Simulation summary

HSE06 + spin-orbit coupling gives electrons in Cu3TaSe2S2 (Cmm2) a maximum S²σ/τ at room temperature of 17 ×10¹⁰ W/(m K² s), a maximum S²σ/τ at 600 K of 33 ×10¹⁰ W/(m K² s) and a maximum S²σ/τ at 900 K of 39 ×10¹⁰ W/(m K² s).

HSE06 + spin-orbit coupling gives hole transport in TiLaAsO2 (Cmcm, orthorhombic) a maximum PF/τ at room temperature with a Seebeck coefficient of at least 100 μV/K in magnitude of 6.8 ×10¹⁰ W/(m K² s).

r2SCAN + spin-orbit coupling predicts that conduction-band electrons in Rb3NbO8 (I-42m, tetragonal) has a maximum S²σ/τ at room temperature of 5.0 ×10¹⁰ W/(m K² s), a maximum S²σ/τ at 600 K of 6.7 ×10¹⁰ W/(m K² s) and a maximum S²σ/τ at 900 K of 5.8 ×10¹⁰ W/(m K² s).

HSE06 + spin-orbit coupling predicts that hole transport in PdRb3F5 (P4/mbm, tetragonal) (remark: The holes are so heavy that they may hop rather than move in bands, which the calculation assumes) has a maximum S²σ/τ at room temperature of 3.4 ×10¹⁰ W/(m K² s), a maximum S²σ/τ at 600 K of 2.2 ×10¹⁰ W/(m K² s) and a maximum S²σ/τ at 900 K of 1.7 ×10¹⁰ W/(m K² s).

HSE06 + spin-orbit coupling gives holes in K2ZrO3 (Pnma) a maximum S²σ/τ at room temperature of 9.7 ×10¹⁰ W/(m K² s), a maximum S²σ/τ at 600 K of 16 ×10¹⁰ W/(m K² s) and a maximum S²σ/τ at 900 K of 19 ×10¹⁰ W/(m K² s).

HSE06 + spin-orbit coupling gives hole transport in Ti3Bi4O12 (I4/mmm, tetragonal) a maximum PF/τ at 900 K with a Seebeck coefficient of at least 100 μV/K in magnitude of 12 ×10¹⁰ W/(m K² s).

r2SCAN + spin-orbit coupling predicts that hole transport in zinc-blende ZnTe has a maximum S²σ/τ at room temperature of 5.6 ×10¹⁰ W/(m K² s), a maximum S²σ/τ at 600 K of 16 ×10¹⁰ W/(m K² s) and a maximum S²σ/τ at 900 K of 32 ×10¹⁰ W/(m K² s).

r2SCAN + spin-orbit coupling predicts that electrons in BiSbF8 (P21/m) has a maximum S²σ/τ at room temperature of 4.3 ×10¹⁰ W/(m K² s), a maximum S²σ/τ at 600 K of 11 ×10¹⁰ W/(m K² s) and a maximum S²σ/τ at 900 K of 18 ×10¹⁰ W/(m K² s).

r2SCAN + spin-orbit coupling gives conduction-band electrons in PtHoSb (F-43m, cubic) (remark: The undoped crystal's own electrons and holes change the coefficient by 10 μV/K or more up to 10¹⁸ per cm³ at 600 K and up to 10¹⁹ at 900 K, and the second set's often at heavier doping and lower temperature too. Those values hang on the gap, and on giving electrons and holes the same relaxation time. In the DFT code and without spin-orbit coupling, HSE06 gives these bands a gap of 0.74 eV) a maximum S²σ/τ at room temperature of 22 ×10¹⁰ W/(m K² s), a maximum S²σ/τ at 600 K of 70 ×10¹⁰ W/(m K² s) and a maximum S²σ/τ at 900 K of 120 ×10¹⁰ W/(m K² s).

HSE06 + spin-orbit coupling gives electrons in pyrite-type RuS2 (Pa-3) a maximum S²σ/τ at room temperature of 2.5 ×10¹⁰ W/(m K² s), a maximum S²σ/τ at 600 K of 6.9 ×10¹⁰ W/(m K² s) and a maximum S²σ/τ at 900 K of 12 ×10¹⁰ W/(m K² s).

HSE06 + spin-orbit coupling gives conduction-band electrons in KSb2 (C2/m, monoclinic) a maximum PF/τ at room temperature with a Seebeck coefficient of at least 100 μV/K in magnitude of 3.7 ×10¹⁰ W/(m K² s) and a maximum PF/τ at 600 K with a Seebeck coefficient of at least 100 μV/K in magnitude of 28 ×10¹⁰ W/(m K² s).

r2SCAN + spin-orbit coupling gives conduction-band electrons in 4H-SnS2 a maximum S²σ/τ at room temperature of 9.6 ×10¹⁰ W/(m K² s), a maximum S²σ/τ at 600 K of 28 ×10¹⁰ W/(m K² s) and a maximum S²σ/τ at 900 K of 56 ×10¹⁰ W/(m K² s).

r2SCAN + spin-orbit coupling predicts that hole transport in CsAsF6 (R-3, rhombohedral) (remark: The holes are so heavy that they may hop rather than move in bands, which the calculation assumes) has a maximum S²σ/τ at room temperature of 4.1 ×10¹⁰ W/(m K² s), a maximum S²σ/τ at 600 K of 3.9 ×10¹⁰ W/(m K² s) and a maximum S²σ/τ at 900 K of 3.2 ×10¹⁰ W/(m K² s).

HSE06 + spin-orbit coupling gives hole transport in CuPt-ordered In2AsP (R3m, rhombohedral) a maximum S²σ/τ at room temperature of 8.1 ×10¹⁰ W/(m K² s), a maximum S²σ/τ at 600 K of 27 ×10¹⁰ W/(m K² s) and a maximum S²σ/τ at 900 K of 51 ×10¹⁰ W/(m K² s).

HSE06 + spin-orbit coupling predicts that conduction-band electrons in MgH2Se2O6 (P2_1/c, monoclinic) has a maximum S²σ/τ at room temperature of 6.1 ×10¹⁰ W/(m K² s), a maximum S²σ/τ at 600 K of 15 ×10¹⁰ W/(m K² s) and a maximum S²σ/τ at 900 K of 22 ×10¹⁰ W/(m K² s).

HSE06 + spin-orbit coupling gives hole transport in SnMgN2 (I-42d, tetragonal) a maximum S²σ/τ at room temperature of 26 ×10¹⁰ W/(m K² s), a maximum S²σ/τ at 600 K of 64 ×10¹⁰ W/(m K² s) and a maximum S²σ/τ at 900 K of 93 ×10¹⁰ W/(m K² s).